Task: estimate the r²SCAN+U result for MgNiPdO₄ (P2/m).
Answer: mass per unit volume 5.59 g/cm3 and energy relative to competing phases 9 meV per atom

Q: What does r²SCAN+rVV10 give for amorphous Zn65Zr28Ga7 oxide (remark: a learned potential made the glass)?
A: The dens. is 5.55 g/cm3.

Q: What does DFT (r2SCAN) give for CsBaSb (P4/nmm)?
A: The mass per unit volume is 4.07 g/cm3, the energy relative to competing phases is 35 meV per atom and the crystal binding energy relative to isolated atoms is 2.73 eV atom⁻¹.

Task: estimate the DFT (r2SCAN) result for CuSnBiTe (R3m).
Answer: mass per unit volume 6.854 g/cm3, mean distance to the closest neighbouring atom 2.693 Å, a-axis length 4.454 Å, lattice parameter c 21.94 Å and average first-shell bond length around the Bi site 2.769 Å

Task: estimate the DFT (r2SCAN) result for AlSiO₃ (P-31m).
Answer: mass per unit volume 3.186 g/cm3, mean distance to the closest neighbouring atom 1.708 Å, a-axis length 4.712 Å, lattice parameter c 5.587 Å and average distance from the Si site to its 3 nearest neighbors 1.662 Å

Task: estimate the DFT (r2SCAN) result for RuTeSe (P213).
Answer: mass per unit volume 8.51 g/cm3, energy relative to competing phases 16 meV per atom and crystal binding energy relative to isolated atoms 4.14 eV atom⁻¹

Q: What does r²SCAN+rVV10 give for amorphous 46In₂O₃·54ZnO (remark: a learned potential made the glass)?
A: The mass density ρm is 6.551 g/cm3, the modulus of elasticity is 104.742 GPa, the mean number of nearest neighbours around a cation is 5.123, the average bond length is 2.112 Å and the energy of formation is -1.700 eV atom⁻¹.

Q: What does DFT (r2SCAN) give for Mg3HfO5 (Pmn21)?
A: The mass per unit volume is 5.81 g/cm3, the energy relative to competing phases is 57 meV per atom and the crystal binding energy relative to isolated atoms is 6.05 eV atom⁻¹.